Simulation summary

When CsNaCdSe<sub>2</sub> (I-4m2, No. 119) is calculated with PBEsol+D3, the cell volume is 292.6 Å³, the number of formula units Z is 2 and the volume per atom is 29.26 Å³.

When Ca<sub>3</sub>Fe<sub>2</sub>O<sub>5</sub>Cl<sub>2</sub> (I4/mmm, No. 139) is calculated with DFT-PBEsol (remark: doubtful), the cell volume (Z = 2) is 325.8 Å³.

We ran DFT-PBEsol on CsRbSnClI<sub>5</sub> (Imm2, No. 44) and found that its cell volume (Z = 2) is 739.3 Å³.

When SnGe<sub>6</sub>Si (I-4, No. 82) is calculated with PET-OMat-S (machine-learned potential), the cell volume (16 atoms) is 397.1 Å³.

When Co<sub>3</sub>Pt (Amm2, No. 38) is calculated with DFT (r2SCAN), the cell volume is 288.0 Å³ and the number of formula units Z is 6.

When InTlF<sub>6</sub> (P-3, No. 147) is calculated with DFT (r2SCAN) (remark: doubtful: it relaxed to a cell whose proportions differ from the given one's by over 8%), the cell volume is 361.1 Å³, the number of atoms in the cell is 24 and the volume per atom is 15.05 Å³.

We ran DFT (r2SCAN) on Eu2NI (R-3m) and found that its cell volume (hexagonal axes, 12 atoms) is 298.0 Å³ and its volume per atom is 24.83 Å³.

When RuMo (P-6m2, No. 187) is calculated with DFT-PBEsol, the cell volume is 28.63 Å³ and the number of formula units Z is 1.

When simple cubic Sn is calculated with PET-OMat-S (machine-learned potential), the cell volume (1 atom) is 29.42 Å³.

When SrCaAsBr (P4/mmm, No. 123) is calculated with DFT-PBE, the cell volume is 120.2 Å³ and the number of atoms in the cell is 4.

We ran DFT (LDA) on NiAs-type ZrTe (P6<sub>3</sub>/mmc, No. 194) and found that its cell volume is 91.99 Å³ and its number of atoms in the cell is 4.

When SrCaBr4 (P2/m) is calculated with r2SCAN+rVV10, the cell volume is 205.4 Å³ and the number of formula units Z is 1.

When HgZnSn<sub>2</sub>Sb<sub>4</sub> (Ama2, No. 40) is calculated with DFT-PBEsol, the cell volume (32 atoms) is 1049 Å³ and the volume per atom is 32.78 Å³.

We ran DFT (r2SCAN) on CaF2-type PtGa<sub>2</sub> and found that its cell volume (Z = 4) is 209.2 Å³.

When ZrNb<sub>2</sub>Si<sub>6</sub> (C222, No. 21) is calculated with hybrid DFT (HSE06), the cell volume is 270.6 Å³ and the number of formula units Z is 2.

We ran DFT (r2SCAN) on Cu<sub>2</sub>GaBS<sub>4</sub> (I-4, No. 82) and found that its cell volume is 260.0 Å³ and its number of atoms in the cell is 16.

We ran BLYP on Ba<sub>2</sub>CoAgC (P4/mmm, No. 123) and found that its cell volume is 134.3 Å³ and its number of atoms in the cell is 5.

When KY<sub>2</sub>PTe<sub>2</sub> (P-3m1, No. 164) is calculated with r2SCAN+rVV10, the cell volume is 180.7 Å³ and the number of atoms in the cell is 6.

When Ti<sub>6</sub>CuPd (Pm-3, No. 200) is calculated with r2SCAN+SOC, the cell volume (Z = 1) is 125.6 Å³ and the volume per atom is 15.70 Å³.

We ran HSE06+D3 on Si<sub>2</sub>H<sub>6</sub>Zn (P2<sub>1</sub>/c, No. 14) and found that its cell volume (18 atoms) is 243.6 Å³.

When Y<sub>3</sub>InS<sub>6</sub> (Cmc2<sub>1</sub>, No. 36) is calculated with DFT (r2SCAN), the cell volume (Z = 4) is 946.4 Å³.

When Zr (Fm-3m, No. 225) is calculated with DFT (r2SCAN), the cell volume is 93.27 Å³ and the number of atoms in the cell is 4.

We ran rVV10 on Heusler Ni<sub>2</sub>HfAl (Fm-3m, No. 225) and found that its cell volume (16 atoms) is 228.6 Å³.

When NaLi<sub>5</sub>F<sub>6</sub> (C2/m, No. 12) is calculated with hybrid DFT (HSE06), the cell volume (24 atoms) is 212.6 Å³ and the volume per atom is 8.860 Å³.